Calculated properties

1. Ga2MgSc3 (P4/mmm): PET-OMAD-S (machine-learned potential) cell volume 117.2 Å³, number of formula units Z 1
2. CoNa3O3 (P-1): GGA-PBE cell volume 198.1 Å³, number of formula units Z 2
3. CMn4V4 (P4/mmm): r2SCAN meta-GGA cell volume 109.6 Å³, number of atoms in the cell 9
4. Ba2CuGa6Rh (R-3m): r2SCAN meta-GGA cell volume (hexagonal axes) 659.7 Å³, number of atoms in the cell 30
5. AgCu2Sn (P-6m2): GGA-PBE cell volume (4 atoms) 73.19 Å³
6. zinc-blende SiSn: r2SCAN+rVV10 cell volume 215.8 Å³, number of atoms in the cell 8
7. AsGa2P (P3m1): PBEsol+D3 cell volume 85.76 Å³, number of formula units Z 1, volume per atom 21.44 Å³
8. CsNaHI (P4mm): WC cell volume 143.4 Å³, number of atoms in the cell 4
9. ZrSiO4 (zirconium(IV) silicate) (I-4m2): r2SCAN meta-GGA cell volume (12 atoms) 136.6 Å³
10. Y2TeSe (R3m): GGA-PBEsol cell volume (hexagonal axes) 305.8 Å³, number of atoms in the cell 12
11. LuNiP (P63/mmc): GGA-PBE cell volume (12 atoms) 192.4 Å³, volume per atom 16.03 Å³
12. LiSc2Cu3P4 (P3m1): r2SCAN+rVV10 cell volume 154.8 Å³, number of formula units Z 1
13. CsCuCl3 (Pbcn): GGA-PBE cell volume 613.6 Å³, number of atoms in the cell 20, volume per atom 30.68 Å³
14. B2BiO6Sc (R-3): r2SCAN meta-GGA cell volume (hexagonal axes, Z = 3) 342.3 Å³, volume per atom 11.41 Å³
15. ZrTa5C3Ge3 (P3m1): r2SCAN meta-GGA cell volume (Z = 1) 208.1 Å³
16. Ti4CuAl3 (Pmma): r2SCAN meta-GGA cell volume 251.2 Å³, number of atoms in the cell 16, volume per atom 15.70 Å³
17. delta′-niobium(III) nitride: GGA-PBEsol cell volume 41.70 Å³, number of atoms in the cell 4
18. Ge2Pt3 (Cmcm): MACE-MPA-0 (machine-learned potential) cell volume 328.5 Å³, number of formula units Z 4
19. Al3As2Ga3P4 (P3m1): PBEsol+SOC cell volume 252.8 Å³, number of formula units Z 1, volume per atom 21.07 Å³
20. rock-salt neodymium(III) nitride: GGA-PBEsol cell volume (8 atoms) 133.2 Å³, volume per atom 16.65 Å³
21. LaN3NbZr (P2_1/m): r2SCAN meta-GGA cell volume 161.0 Å³, number of atoms in the cell 12
22. BaSO3 (barium sulphite) (P2_1/m): PET-OMAD-S (machine-learned potential) cell volume (10 atoms) 160.7 Å³, volume per atom 16.07 Å³
23. 2-MnP4 (P-1): r2SCAN meta-GGA cell volume 145.1 Å³, number of formula units Z 2, volume per atom 14.51 Å³
24. CRe2 (P6_3/mmc): r2SCAN meta-GGA cell volume 69.06 Å³, number of formula units Z 2